{"compound": "tetragonal In5Ag2", "space_group": "#139", "method": "r²SCAN", "remark": "elastically unstable", "density [g/cm³]": 8.03}
{"compound": "amorphous Sb53Te22S18Se7", "method": "r²SCAN+rVV10", "remark": "a learned potential made the glass", "density [g/cm³]": 5.466, "Young's modulus [GPa]": 23.215, "mean coordination": 2.643, "mean bond length [Å]": 2.761, "formation energy [eV/atom]": -0.050}
{"compound": "melt-quenched amorphous As20Sb34Se46", "method": "r²SCAN+rVV10", "remark": "a learned potential made the glass", "density [g/cm³]": 5.194, "Young's modulus [GPa]": 22.013, "mean coordination": 2.673, "mean bond length [Å]": 2.621, "formation energy [eV/atom]": -0.094}
{"compound": "amorphous Si61Y39 oxide", "method": "r²SCAN+rVV10", "remark": "a learned potential made the glass", "density [g/cm³]": 3.539, "Young's modulus [GPa]": 78.317, "mean coordination of the cations": 4.935, "mean bond length [Å]": 1.968, "formation energy [eV/atom]": -3.313}
{"compound": "In3Sn2Bi2", "space_group": "Immm", "method": "r²SCAN+rVV10", "remark": "elastically unstable", "density [g/cm³]": 8.35}
{"compound": "MgZnNiPtS4", "space_group": "Pc", "method": "r²SCAN+rVV10", "density [g/cm³]": 5.60, "energy above competing phases [meV/atom]": 195, "cohesive energy [eV/atom]": 4.08}
{"compound": "monoclinic Bi2SbSe5", "space_group": "#10", "method": "r²SCAN+rVV10", "density [g/cm³]": 6.65, "energy above competing phases [meV/atom]": 27, "cohesive energy [eV/atom]": 3.01, "states at Fermi level [per eV per atom]": 0.04}
{"compound": "melt-quenched amorphous 61.3TiO2·31.2SiO2·7.5Ta2O5", "method": "r²SCAN+rVV10", "remark": "a learned potential made the glass", "density [g/cm³]": 3.944, "Young's modulus [GPa]": 83.948, "mean coordination of the cations": 4.893, "mean bond length [Å]": 1.840, "formation energy [eV/atom]": -3.130}
{"compound": "hexagonal FeTlO2", "space_group": "#186", "method": "r²SCAN", "density [g/cm³]": 6.47, "cohesive energy [eV/atom]": 4.44}
{"compound": "monoclinic Al14O22", "space_group": "#12", "system": "no spin", "method": "r²SCAN", "density [g/cm³]": 3.31, "cohesive energy [eV/atom]": 6.27}
{"compound": "Sr3CdO4", "space_group": "Pm-3m", "method": "r²SCAN+rVV10", "density [g/cm³]": 5.72, "energy above competing phases [meV/atom]": 40, "cohesive energy [eV/atom]": 4.89}
{"compound": "AuAl3S5", "space_group": "P3m1", "system": "no spin", "method": "r²SCAN+rVV10", "density [g/cm³]": 4.26, "cohesive energy [eV/atom]": 4.38}
{"compound": "amorphous Al38Hf33La29 oxide", "method": "r²SCAN+rVV10", "remark": "a learned potential made the glass", "density [g/cm³]": 6.419, "Young's modulus [GPa]": 114, "mean coordination of the cations": 5.82, "mean bond length [Å]": 2.160, "formation energy [eV/atom]": -3.57}
{"compound": "rhombohedral Cs8HO3", "space_group": "#166", "method": "r²SCAN+rVV10", "density [g/cm³]": 3.41, "energy above competing phases [meV/atom]": 29, "cohesive energy [eV/atom]": 2.38, "states at Fermi level [per eV per atom]": 0.10}
{"compound": "amorphous Ta82Ti18 oxide", "method": "r²SCAN+rVV10", "remark": "a learned potential made the glass", "density [g/cm³]": 6.95}
{"compound": "cubic HfLa7", "space_group": "#225", "method": "DFT-LDA", "density [g/cm³]": 7.95, "energy above competing phases [meV/atom]": 105, "states at Fermi level [per eV per atom]": 1.75}
{"compound": "rhombohedral BeZn3S4", "space_group": "#160", "method": "r²SCAN+rVV10", "density [g/cm³]": 3.82, "energy above competing phases [meV/atom]": 36, "cohesive energy [eV/atom]": 3.66}
{"compound": "melt-quenched amorphous 29.7Sc2O3·26.6Ta2O5·43.8ZrO2", "method": "r²SCAN+rVV10", "remark": "a learned potential made the glass", "density [g/cm³]": 6.142, "Young's modulus [GPa]": 124.467, "mean coordination of the cations": 6.135, "mean bond length [Å]": 2.078, "formation energy [eV/atom]": -3.475}
{"compound": "amorphous Zr81Ta19 oxide", "method": "r²SCAN+rVV10", "remark": "a learned potential made the glass", "density [g/cm³]": 6.181, "Young's modulus [GPa]": 129.367, "mean coordination of the cations": 6.495, "mean bond length [Å]": 2.115, "formation energy [eV/atom]": -3.537}
{"compound": "YFeAl2", "space_group": "Cmcm", "method": "r²SCAN", "density [g/cm³]": 4.473, "mean distance to the nearest neighbour [Å]": 2.622, "lattice constant a [Å]": 4.081, "lattice constant b [Å]": 10.36, "lattice constant c [Å]": 6.981, "mean distance from the Fe site to its 9 nearest neighbours [Å]": 2.699}
{"compound": "orthorhombic InPtPdNa2", "space_group": "#44", "method": "r²SCAN+rVV10", "density [g/cm³]": 7.27, "cohesive energy [eV/atom]": 3.39, "states at Fermi level [per eV per atom]": 0.29}
{"compound": "cubic InPd7", "space_group": "#225", "method": "r²SCAN", "density [g/cm³]": 11.59, "cohesive energy [eV/atom]": 4.13, "states at Fermi level [per eV per atom]": 1.351}
{"compound": "cubic IrAs3 (iridium triarsenide)", "space_group": "#204", "method": "r²SCAN", "density [g/cm³]": 8.97, "cohesive energy [eV/atom]": 4.43, "measured": "density = 9.12 g/cm³ (skutterudite)"}
{"compound": "tetragonal Sn3CuPt4Ba2", "space_group": "#115", "method": "r²SCAN", "density [g/cm³]": 10.5}